| Compound | Method | Result |
|---|---|---|
| GaN/InₓAl₁₋ₓN (x = 0.375) heterojunction (substrate: ZnO(10−10)) | HSE06+SOC | computed bandgap of GaN 3.047 eV; computed bandgap of In₀.₃₇₅Al₀.₆₂₅N 2.913 eV |
| GaN/InₓAl₁₋ₓN (x = 0.25) heterojunction (substrate: ZnO(0001)) | HSE06+SOC | computed bandgap of GaN 3.04 eV; computed bandgap of In₀.₂₅Al₀.₇₅N 3.56 eV |